- Sr2TiWN4 (P4mm): r2SCAN polarization-dependent reflectance difference (633 nm) 20 points, ⟨ε$_{2}$^inter⟩ (λ = 800–2500 nm) 12.3, volume-normalized absorption cross-section of a small spherical particle in water, averaged over λ = 700–1350 nm 12.0 μm² per μm³, volume-normalized absorption cross-section of a small spherical particle in water, averaged over λ = 400–700 nm 21.8 μm² per μm³